Co3 Ni1 Ta1 Ti1 (R3m) by PBEsol+DMFT -> largest screened d-shell local moment in the paramagnetic phase 0.311 μB, max. d-shell μ_inst 1.628 μB, ratio of the quasiparticle effective mass to the band mass 1.432
Al8 Ca1 Mn4 (Immm), neutral missing Al atom (v_Al) (14-fold site), 26-atom cell by PBEsol+DMFT -> largest screened d-shell local moment in the paramagnetic phase 1.754 μB, max. d-shell μ_inst 2.526 μB
Cu3 Rh1 (Pmmm), on the lattice of AuCu3 by PBEsol+DMFT -> largest screened d-shell local moment in the paramagnetic phase 0.250 μB, max. d-shell μ_inst 1.180 μB, ratio of the quasiparticle effective mass to the band mass 1.258
PdNiAs (P-62m) by PBEsol+DMFT -> largest screened d-shell local moment in the paramagnetic phase 0.062 μB, max. d-shell μ_inst 0.990 μB, ratio of the quasiparticle effective mass to the band mass 1.218
Ba2 Cr1 F1 O3(1 0 0) (P4/nmm), 7.9 Å film by PBEsol+DMFT -> largest screened d-shell local moment in the paramagnetic phase 2.911 μB, max. d-shell μ_inst 3.043 μB
Ge1 N2 Ni1 (P6_3/mmc) by PBEsol+DMFT -> largest screened d-shell local moment in the paramagnetic phase 0.018 μB, max. d-shell μ_inst 1.179 μB, ratio of the quasiparticle effective mass to the band mass 1.075
Fe1 Mn1 O3 (P2_1/m) by PBEsol+DMFT -> largest screened d-shell local moment in the paramagnetic phase 3.780 μB, max. d-shell μ_inst 3.810 μB
MnFe6Ga6 (Immm) by PBEsol+DMFT -> largest screened d-shell local moment in the paramagnetic phase 3.543 μB, max. d-shell μ_inst 3.681 μB
Bi1 N1 Ni1 O1 (P4/nmm), at 12 GPa by PBEsol+DMFT -> largest screened d-shell local moment in the paramagnetic phase 0.059 μB, max. d-shell μ_inst 1.077 μB, ratio of the quasiparticle effective mass to the band mass 1.177
Ta1 Ti1 (Pm-3m), 1 + 1 superlattice by PBEsol+DMFT -> largest screened d-shell local moment in the paramagnetic phase 0.286 μB, max. d-shell μ_inst 1.643 μB, ratio of the quasiparticle effective mass to the band mass 1.142
Pd2Ni (I4/mmm) by PBEsol+DMFT -> largest screened d-shell local moment in the paramagnetic phase 0.736 μB, max. d-shell μ_inst 1.065 μB
Ni1 O8 Ta3 (Cm) by PBEsol+DMFT -> largest screened d-shell local moment in the paramagnetic phase 1.883 μB, max. d-shell μ_inst 1.921 μB
Cr2TiTe4 (C2/m) by PBEsol+DMFT -> largest screened d-shell local moment in the paramagnetic phase 3.748 μB, max. d-shell μ_inst 3.917 μB
C40 TiSi2 by PBEsol+DMFT -> largest screened d-shell local moment in the paramagnetic phase 0.068 μB, max. d-shell μ_inst 1.636 μB, ratio of the quasiparticle effective mass to the band mass 1.096
F2 Nb1 O1 (P4/mmm) by PBEsol+DMFT -> largest screened d-shell local moment in the paramagnetic phase 0.881 μB, max. d-shell μ_inst 1.446 μB, ratio of the quasiparticle effective mass to the band mass 5.351
N3 Ti1 W1 Zr1 (P-6) by PBEsol+DMFT -> largest screened d-shell local moment in the paramagnetic phase 0.099 μB, max. d-shell μ_inst 1.427 μB, ratio of the quasiparticle effective mass to the band mass 1.048
Fe3 Ni2 Pd1 Pt2 (Pmmm) by PBEsol+DMFT -> largest screened d-shell local moment in the paramagnetic phase 2.603 μB, max. d-shell μ_inst 2.816 μB
Au1 Pd1 Sb2 (P-3m1), at 2 GPa by PBEsol+DMFT -> largest screened d-shell local moment in the paramagnetic phase 0.013 μB, max. d-shell μ_inst 0.723 μB, ratio of the quasiparticle effective mass to the band mass 1.006
BaMnGe (P4/nmm), -2% biaxial strain in the (100) plane by PBEsol+DMFT -> largest screened d-shell local moment in the paramagnetic phase 3.503 μB, max. d-shell μ_inst 3.659 μB
Al7 Nb6 (R-3m) by PBEsol+DMFT -> largest screened d-shell local moment in the paramagnetic phase 0.155 μB, max. d-shell μ_inst 1.754 μB, ratio of the quasiparticle effective mass to the band mass 1.107
O1 Ti6 (P-31c), +2% biaxial strain in the (0001) plane by PBEsol+DMFT -> largest screened d-shell local moment in the paramagnetic phase 0.083 μB, max. d-shell μ_inst 1.653 μB, ratio of the quasiparticle effective mass to the band mass 1.242
CaCu2O3 (Cmmm) by PBEsol+DMFT -> largest screened d-shell local moment in the paramagnetic phase 0.788 μB, max. d-shell μ_inst 0.917 μB
La1 O3 V1 (Imma) by PBEsol+DMFT -> largest screened d-shell local moment in the paramagnetic phase 1.795 μB, max. d-shell μ_inst 2.100 μB
Hf1 Mn4 Zr1 (F-43m) by PBEsol+DMFT -> largest screened d-shell local moment in the paramagnetic phase 0.812 μB, max. d-shell μ_inst 2.180 μB, ratio of the quasiparticle effective mass to the band mass 1.850
Co1 Mn1 Rh1 Si1 (F-43m) by PBEsol+DMFT -> largest screened d-shell local moment in the paramagnetic phase 3.585 μB, max. d-shell μ_inst 3.734 μB
Au8 Mn3 Ti1 (Immm) by PBEsol+DMFT -> largest screened d-shell local moment in the paramagnetic phase 3.926 μB, max. d-shell μ_inst 4.011 μB
Al3 Ge2 Ru1 Zr3 (P31m), In incorporated on the Ge sublattice (In_Ge), 1 in 6 by PBEsol+DMFT -> largest screened d-shell local moment in the paramagnetic phase 0.000 μB, max. d-shell μ_inst 1.427 μB
kutnohorite CaMnC2O6, La incorporated on the Ca sublattice (La_Ca), 1 in 4 by PBEsol+DMFT -> largest screened d-shell local moment in the paramagnetic phase 4.850 μB, max. d-shell μ_inst 4.866 μB
LiMoOsAl (F-43m) by PBEsol+DMFT -> largest screened d-shell local moment in the paramagnetic phase 0.055 μB, max. d-shell μ_inst 1.745 μB
Al3 B1 Ru6 Y2 (P-6m2) by PBEsol+DMFT -> largest screened d-shell local moment in the paramagnetic phase 0.224 μB, max. d-shell μ_inst 1.500 μB, ratio of the quasiparticle effective mass to the band mass 1.278
Li1 Mn1 Sb1 (P4/nmm) by PBEsol+DMFT (remark: not the ground state) -> largest screened d-shell local moment in the paramagnetic phase 3.798 μB, max. d-shell μ_inst 3.902 μB
Pt1 Se8 Sn2 V1 (P3m1), +0.8% uniaxial strain along [0001] by PBEsol+DMFT -> largest screened d-shell local moment in the paramagnetic phase 1.623 μB, max. d-shell μ_inst 2.238 μB, ratio of the quasiparticle effective mass to the band mass 2.712